DFT results

With LDA+U, we obtain for AsO6SnV (P312, trigonal) (remark: not the ground state) a cell volume of 92.87 Å³ and a number of formula units Z of 1.
Calculations on bct Sn (I4/mmm, tetragonal) with r²SCAN yield a cell volume (2 atoms) of 54.11 Å³ and a volume per atom of 27.05 Å³.
Calculations on Bi2Mn3InO11 (Pn-3) with HSE06 yield a cell volume (Z = 4) of 720.8 Å³.
With PET-OMAD-S (machine-learned potential), we obtain for tetragonal O3W (P4/ncc, tetragonal) a cell volume of 218.6 Å³ and a number of formula units Z of 4.
With PET-OMat-S (machine-learned potential), we obtain for V5RhPt4 (P4/mmm) a cell volume (Z = 1) of 141.5 Å³.
Calculations on Rh2IrCu3 (Amm2) with r²SCAN yield a cell volume (12 atoms) of 154.3 Å³.
Calculations on WSiGe (P3212) with PBEsol yield a cell volume of 126.9 Å³ and a number of formula units Z of 3.
With r²SCAN, we obtain for N5Ti3W (P3m1, trigonal) a cell volume of 86.04 Å³ and a number of formula units Z of 1.